First-principles data

1. Mg2STe [P3m1], at 1 GPa: r²SCAN average volume per atom 27.2 Å3/atom
2. CoFe6Ge [R-3m, rhombohedral]: Meep, on r2SCAN wire-grid polarizer extinction ratio at 365 nm 32.0 dB, pass-axis transmittance of the wire grid at 365 nm 66 %
3. Sn3Mg5Cs2 [I4/mmm, tetragonal]: r²SCAN density of states at the Fermi energy 0.29 per eV per atom
4. PuHg2F4 [C2/m, monoclinic]: r2SCAN+U spontaneous magnetization 0.32 T, Fermi-level spin polarization 91 %
5. InAg3Mg2 [Cmmm, orthorhombic]: r²SCAN plasma frequency 6.88 eV, root mean square (RMS) electron velocity on the Fermi surface 12.0 ×10⁵ m/s, ρ_0λ product 12.9 ×10⁻¹⁶ Ω m², minimum plasma energy ħω_p 6.67 eV, maximum Drude plasma frequency 7.27 eV, product of resistivity and electron mean free path along the most favourable axis 11.6 ×10⁻¹⁶ Ω m²
6. Pd6ZrMg [P4/mmm, tetragonal]: r²SCAN principal component of the electric field gradient at the magnesium site 0.10 ×10²¹ V/m², electric field gradient asymmetry η at the magnesium nucleus 0.00, size of the Mg NMR quadrupolar coupling C_Q 0.479 MHz, highest pure quadrupole resonance frequency of magnesium 0.144 MHz, principal component of the electric field gradient at the zirconium site -0.61 ×10²¹ V/m², electric field gradient asymmetry η at the zirconium nucleus 0.00
7. tetragonal PbTiO3(100) on a tetragonal AlInP2(100) [zincblende (110)] substrate: r2SCAN+rVV10 work of separation (WoS) 1.06 J/m², smallest cross-interface atomic separation 1.84 Å, interfacial dipole -1.13 eV
8. 1T-SnS2, tin vacancy, in the growth that favours it most: r2SCAN+rVV10 with HSE06 band edges formation energy in the +3 charge state with the Fermi level at the valence band maximum 0.87 eV, formation energy in the +2 charge state with the Fermi level at the valence band maximum 0.17 eV, formation energy in the +1 charge state with the Fermi level at the valence band maximum 1.59 eV, formation energy in the 0 charge state with the Fermi level at the valence band maximum 2.39 eV, formation energy in the -2 charge state with the Fermi level at the valence band maximum 6.61 eV
9. Na3Y3PtO8 [R-3m]: r2SCAN shifted to the HSE06 gap refractive index n (λ → ∞) 1.90, high-frequency dielectric constant ε_∞ 3.61, RI at 589 nm 1.94, birefringence in the long-wavelength limit 0.143, birefringence at 589 nm 0.157, Abbe number 30
10. perovskite VErO3: r2SCAN+U shifted to the HSE06 gap (remark: 4f levels left out) direct absorption edge (α = 10 μm⁻¹) 3.26 eV, linear absorption coefficient (direct transitions, 589 nm) 0.00 per μm
11. CrNaF4 [P21/c, monoclinic]: r2SCAN+U shifted to the HSE06 gap refractive index n (λ → ∞) 1.48, high-frequency dielectric constant ε_∞ 2.18, RI at 589 nm 1.49, birefringence in the long-wavelength limit 0.040, birefringence at 589 nm 0.041, Abbe number 61
12. CoY [Pm-3m, cubic]: r²SCAN average volume per atom 19.5 Å3/atom